Compound  Space group  Theory  Result
Ac$_3$CoO$_6$  No. 14  r²SCAN+U  volume of the unit cell 318.8 Å³; number of atoms in the cell 20
Al$_8$N$_4$P$_2$SbAs  No. 6  DFT (PBEsol)  conventional cell volume (Z = 1) 245.4 Å³; volume per atom 15.34 Å³
Ca$_2$PtZn  No. 123  DFT (r2SCAN)  conventional cell volume 89.72 Å³; number of atoms in the cell 4; volume per atom 22.43 Å³
La4C9  R3c  r²SCAN+rVV10  cell volume (hexagonal axes) 1210 Å³; number of atoms in the cell 78
LiZrSn  No. 194  DFT (r2SCAN)  cell volume V 117.0 Å³; number of formula units Z 2; volume per atom 19.50 Å³
GdGaO3  Pnma  PBE0  unit cell volume 224.4 Å³; number of formula units Z 4
La$_3$YO$_6$  No. 156  MACE-MPA-0 (machine-learned potential)  conventional cell volume 158.8 Å³; number of atoms in the cell 10; volume per atom 15.88 Å³
MgAuAl4  C2/m  DFT (PBEsol)  volume of the unit cell 202.0 Å³; number of atoms in the cell 12
TiIrBe$_2$  No. 225  DFT (r2SCAN)  unit cell volume 181.1 Å³; number of atoms in the cell 16; volume per atom 11.32 Å³
rock-salt scandium(III) nitride  -  PET-OMat-S (machine-learned potential)  cell volume 92.23 Å³; number of atoms in the cell 8
Cu$_2$Zn$_3$Ga$_3$  No. 155  DFT (r2SCAN)  cell volume (hexagonal axes) 344.0 Å³; number of formula units Z 3; volume per atom 14.33 Å³
CaCuAs  No. 194  MS0  unit-cell volume 119.9 Å³; number of formula units Z 2; volume per atom 19.99 Å³